r2SCAN gives CaGe2 (space group P63mc) a surface energy of the lowest termination of the easiest face of 0.79 J/m² and a work function of the lowest termination of the easiest face of 3.79 eV.